{"formula": "rhombohedral GaScCuO4", "sg": "R3m", "xc": "r2SCAN+U", "volume of the unit cell (hexagonal axes) [Å³]": 234.6, "number of formula units Z": 3, "volume per atom [Å³]": 11.17}